Simulation summary

formula, space group, theory, remark, result
La2IrPd3Al4, P-4m2, r2SCAN meta-GGA, -, energy above the convex hull 11 meV atom⁻¹; cohesive energy of the solid 5.07 eV/atom; DOS at the Fermi level 0.71 per eV per atom; bare Sommerfeld coefficient 16.8 mJ/(mol K²); density 7.66 g/cm³; SOC-corrected formation energy -0.896 eV/atom
AsCrHgO6, "P312, #149", r2SCAN+U, -, energy above the convex hull 95 meV atom⁻¹; DOS at the Fermi level 0.03 per eV per atom; bare Sommerfeld coefficient 0.54 mJ/(mol K²); density 6.85 g/cm³; SOC-corrected formation energy -1.282 eV/atom
CaLa2Mn3O9, "P-3c1, #165", r2SCAN+U, -, energy above the convex hull 0.0 meV atom⁻¹; DOS at the Fermi level 0.09 per eV per atom; bare Sommerfeld coefficient 3.1 mJ/(mol K²); density 6.03 g/cm³
Au3BiCa2, "P6/mmm, #191", r2SCAN meta-GGA, -, energy above the convex hull 99 meV atom⁻¹; cohesive energy of the solid 3.47 eV/atom; DOS at the Fermi level 0.47 per eV per atom; bare Sommerfeld coefficient 6.66 mJ/(mol K²); density 10.11 g/cm³; SOC-corrected formation energy -0.677 eV/atom
Zr3Rh5, Cmmm, r2SCAN meta-GGA, -, energy above the convex hull 6 meV atom⁻¹; cohesive energy of the solid 6.39 eV/atom; DOS at the Fermi level 0.40 per eV per atom; bare Sommerfeld coefficient 7.60 mJ/(mol K²); density 9.96 g/cm³
TaNi2Pd, I4/mmm, r2SCAN meta-GGA, -, energy above the convex hull 65 meV atom⁻¹; cohesive energy of the solid 5.66 eV/atom; DOS at the Fermi level 0.35 per eV per atom; bare Sommerfeld coefficient 3.32 mJ/(mol K²); density 12.8 g/cm³; SOC-corrected formation energy -0.326 eV/atom
Au2Ca3Mg, "Immm, #71", r2SCAN meta-GGA, -, energy above the convex hull 58 meV atom⁻¹; cohesive energy of the solid 3.08 eV/atom; DOS at the Fermi level 0.56 per eV per atom; bare Sommerfeld coefficient 7.86 mJ/(mol K²); density 5.65 g/cm³; SOC-corrected formation energy -0.617 eV/atom
GaLa4Rh3, "Pmm2, #25", r2SCAN meta-GGA, -, energy above the convex hull 47 meV atom⁻¹; cohesive energy of the solid 5.10 eV/atom; DOS at the Fermi level 0.58 per eV per atom; bare Sommerfeld coefficient 10.96 mJ/(mol K²); density 7.84 g/cm³
CoLaNP, "P4/nmm, #129", r2SCAN meta-GGA, -, energy above the convex hull 0.0 meV atom⁻¹; cohesive energy of the solid 5.48 eV/atom; DOS at the Fermi level 0.38 per eV per atom; bare Sommerfeld coefficient 3.56 mJ/(mol K²); density 6.96 g/cm³
NdMgSn, I4/mmm, r2SCAN meta-GGA, 4f levels left out, energy above the convex hull 0.0 meV atom⁻¹; DOS at the Fermi level 0.39 per eV per atom; bare Sommerfeld coefficient 2.76 mJ/(mol K²); density 5.81 g/cm³; SOC-corrected formation energy -0.703 eV/atom
Ba2Sn6Bi, P-3m1, r2SCAN meta-GGA, -, energy above the convex hull 84 meV atom⁻¹; cohesive energy of the solid 3.28 eV/atom; DOS at the Fermi level 0.48 per eV per atom; bare Sommerfeld coefficient 10.26 mJ/(mol K²); density 6.82 g/cm³; SOC-corrected formation energy -0.395 eV/atom
MnPd3Pt, "Cmcm, #63", r2SCAN meta-GGA, -, energy above the convex hull 91 meV atom⁻¹; cohesive energy of the solid 4.49 eV/atom; DOS at the Fermi level 0.92 per eV per atom; bare Sommerfeld coefficient 10.90 mJ/(mol K²); density 12.56 g/cm³; SOC-corrected formation energy -0.248 eV/atom
Ca2LaIrO6, P21/c, r2SCAN meta-GGA, -, energy above the convex hull 91 meV atom⁻¹; cohesive energy of the solid 5.73 eV/atom; DOS at the Fermi level 0.06 per eV per atom; bare Sommerfeld coefficient 1.5 mJ/(mol K²); density 6.15 g/cm³; SOC-corrected formation energy -2.520 eV/atom
CuRhTa2, "P4mm, #99", r2SCAN meta-GGA, -, energy above the convex hull 67 meV atom⁻¹; cohesive energy of the solid 6.56 eV/atom; DOS at the Fermi level 0.60 per eV per atom; bare Sommerfeld coefficient 5.60 mJ/(mol K²); density 14.24 g/cm³; SOC-corrected formation energy -0.257 eV/atom
La2Ru2Cu, Immm, r2SCAN meta-GGA, -, energy above the convex hull 54 meV atom⁻¹; cohesive energy of the solid 5.02 eV/atom; DOS at the Fermi level 0.55 per eV per atom; bare Sommerfeld coefficient 6.45 mJ/(mol K²); density 8.61 g/cm³
Ag4InGa, C2/m, r2SCAN meta-GGA, -, energy above the convex hull 72 meV atom⁻¹; cohesive energy of the solid 2.75 eV/atom; DOS at the Fermi level 0.29 per eV per atom; bare Sommerfeld coefficient 4.14 mJ/(mol K²); density 9.15 g/cm³
NiRh2Pt9, P4/mmm, r2SCAN meta-GGA, -, energy above the convex hull 11 meV atom⁻¹; cohesive energy of the solid 5.59 eV/atom; DOS at the Fermi level 1.19 per eV per atom; bare Sommerfeld coefficient 33.6 mJ/(mol K²); density 18.92 g/cm³; SOC-corrected formation energy -0.039 eV/atom
MgZn2Zr2, "P4/mbm, #127", r2SCAN meta-GGA, -, energy above the convex hull 27 meV atom⁻¹; cohesive energy of the solid 3.44 eV/atom; DOS at the Fermi level 0.56 per eV per atom; bare Sommerfeld coefficient 6.60 mJ/(mol K²); density 5.84 g/cm³
In2PtRu, "P4/mmm, #123", r2SCAN meta-GGA, -, energy above the convex hull 154 meV atom⁻¹; cohesive energy of the solid 4.50 eV/atom; DOS at the Fermi level 0.25 per eV per atom; bare Sommerfeld coefficient 2.36 mJ/(mol K²); density 12.88 g/cm³; SOC-corrected formation energy -0.283 eV/atom
La4Pd3Si, "Pmm2, #25", r2SCAN meta-GGA, -, energy above the convex hull 24 meV atom⁻¹; cohesive energy of the solid 4.90 eV/atom; DOS at the Fermi level 0.72 per eV per atom; bare Sommerfeld coefficient 13.52 mJ/(mol K²); density 7.21 g/cm³
Ca2NiZn, "P21/m, #11", r2SCAN meta-GGA, -, energy above the convex hull 17 meV atom⁻¹; cohesive energy of the solid 2.75 eV/atom; DOS at the Fermi level 0.57 per eV per atom; bare Sommerfeld coefficient 5.36 mJ/(mol K²); density 3.56 g/cm³
LaRh2Ir, R-3m, r2SCAN meta-GGA, -, energy above the convex hull 50 meV atom⁻¹; cohesive energy of the solid 6.01 eV/atom; DOS at the Fermi level 0.89 per eV per atom; bare Sommerfeld coefficient 8.40 mJ/(mol K²); density 12.21 g/cm³; SOC-corrected formation energy -0.535 eV/atom
Ti4Ta2Sn3C3, C2/c, r2SCAN meta-GGA, -, energy above the convex hull 26 meV atom⁻¹; cohesive energy of the solid 6.29 eV/atom; DOS at the Fermi level 0.49 per eV per atom; bare Sommerfeld coefficient 13.8 mJ/(mol K²); density 8.69 g/cm³; SOC-corrected formation energy -0.681 eV/atom
MgNbMn4, F-43m, r2SCAN meta-GGA, -, energy above the convex hull 109 meV atom⁻¹; cohesive energy of the solid 3.42 eV/atom; DOS at the Fermi level 0.58 per eV per atom; bare Sommerfeld coefficient 8.22 mJ/(mol K²); density 6.42 g/cm³
Al9Ba3Pd2, "Immm, #71", r2SCAN meta-GGA, -, energy above the convex hull 70 meV atom⁻¹; cohesive energy of the solid 3.75 eV/atom; DOS at the Fermi level 0.39 per eV per atom; bare Sommerfeld coefficient 13.0 mJ/(mol K²); density 4.32 g/cm³
MgSnZr2, "I4/mmm, #139", r2SCAN meta-GGA, -, energy above the convex hull 66 meV atom⁻¹; cohesive energy of the solid 4.45 eV/atom; DOS at the Fermi level 0.53 per eV per atom; bare Sommerfeld coefficient 4.96 mJ/(mol K²); density 6.23 g/cm³; SOC-corrected formation energy -0.361 eV/atom
La2OSn, "P4/nmm, #129", r2SCAN+rVV10, -, energy above the convex hull 0.0 meV atom⁻¹; cohesive energy of the solid 5.81 eV/atom; DOS at the Fermi level 0.27 per eV per atom; bare Sommerfeld coefficient 2.56 mJ/(mol K²); density 6.51 g/cm³; SOC-corrected formation energy -2.120 eV/atom
BiGe2La6Se3, "C2/m, #12", r2SCAN+rVV10, -, energy above the convex hull 29 meV atom⁻¹; cohesive energy of the solid 5.39 eV/atom; DOS at the Fermi level 0.23 per eV per atom; bare Sommerfeld coefficient 6.5 mJ/(mol K²); density 6.44 g/cm³; SOC-corrected formation energy -1.714 eV/atom
Al3PdSc3Si2, "P-62m, #189", r2SCAN meta-GGA, -, energy above the convex hull 0.0 meV atom⁻¹; cohesive energy of the solid 4.86 eV/atom; DOS at the Fermi level 0.40 per eV per atom; bare Sommerfeld coefficient 8.37 mJ/(mol K²); density 4.09 g/cm³
CaRh3Zn2, P6/mmm, r2SCAN meta-GGA, -, energy above the convex hull 84 meV atom⁻¹; cohesive energy of the solid 3.95 eV/atom; DOS at the Fermi level 0.83 per eV per atom; bare Sommerfeld coefficient 11.70 mJ/(mol K²); density 7.91 g/cm³
Cu4MgNd, "F-43m, #216", r2SCAN meta-GGA, -, energy above the convex hull 0.0 meV atom⁻¹; DOS at the Fermi level 0.44 per eV per atom; bare Sommerfeld coefficient 6.24 mJ/(mol K²); density 7.31 g/cm³
CaNi2PSi, "I4mm, #107", r2SCAN meta-GGA, -, energy above the convex hull 25 meV atom⁻¹; cohesive energy of the solid 4.70 eV/atom; DOS at the Fermi level 0.57 per eV per atom; bare Sommerfeld coefficient 6.70 mJ/(mol K²); density 4.94 g/cm³